DFT results

DFT-r2SCAN predicts that a self-trapped hole (STH) in sodium ditellurite in C2/c, #15 has a polaron self-trapping energy of 0.44 eV, an energy level above the valence band maximum of 1.41 eV and a structural distortion energy ΔE_dist of 0.97 eV. DFT-r2SCAN gives a self-trapped hole (STH) in Cu₃PSe₂S₂ in Pmn2₁, #31 (remark: no self-trapped carrier was found) a polaron self-trapping energy of 0.00 eV. r²SCAN+rVV10 predicts that a self-trapped hole (STH) in AgP₁₅ in P1̄, #2 (remark: no self-trapped carrier was found) has a polaron self-trapping energy of 0.00 eV. r²SCAN+rVV10 predicts that an electron trapped by its own lattice distortion in 3R-gallium monoselenide (remark: no self-trapped carrier was found) has a polaron self-trapping energy of 0.00 eV. DFT-r2SCAN gives an electron trapped by its own lattice distortion in zircon-type yttrium vanadate a polaron self-trapping energy of 0.39 eV, a trap level below the conduction band edge of 1.28 eV, a structural distortion energy ΔE_dist of 0.89 eV and a hopping energy barrier E_hop of 0.25 eV. DFT-r2SCAN gives a self-trapped hole (STH) in Y₃CuSiS₇ in P6₃, #173 a polaron self-trapping energy of 0.10 eV, an energy level above the valence band maximum of 0.40 eV and a structural distortion energy ΔE_dist of 0.30 eV. DFT-r2SCAN gives a self-trapped hole (STH) in Sc₆MoO₁₂ in R3̄, #148 a polaron self-trapping energy of 0.68 eV, an energy level above the valence band maximum of 1.98 eV, a structural distortion energy ΔE_dist of 1.30 eV and a hopping energy barrier E_hop of 0.18 eV. DFT-r2SCAN predicts that a self-trapped hole (STH) in In₆TeO₁₂ in R3̄, #148 has a polaron self-trapping energy of 0.43 eV, an energy level above the valence band maximum of 1.18 eV and a structural distortion energy ΔE_dist of 0.75 eV.